At the PET-MAD-S 1.6+D3(BJ) (machine-learned potential) level, CuGaW2O8 [P2, No. 3] shows a unit cell volume of 127.3 Å³ and a number of formula units Z of 1. According to PET-OMat-S (machine-learned potential), zinc blende scandium mononitride [F-43m, No. 216] has a volume of the unit cell (8 atoms) of 117.3 Å³.